revPBE+D3(BJ) run on wurtzite AlN (space group P63mc) finished: unit-cell volume (4 atoms) = 40.69 Å³
r2SCAN run on BaNNa3Sr (space group R3m, #160) finished: volume of the conventional unit cell (hexagonal axes, 18 atoms) = 641.7 Å³
MACE-MPA-0+D3(BJ) (machine-learned potential) run on GeSi2C3 (space group P3m1) finished: unit cell volume = 131.0 Å³, number of atoms in the cell = 12, volume per atom = 10.92 Å³
LDA run on Ga3Ni2 (space group P-3m1, #164) finished: unit cell volume = 65.73 Å³, number of formula units Z = 1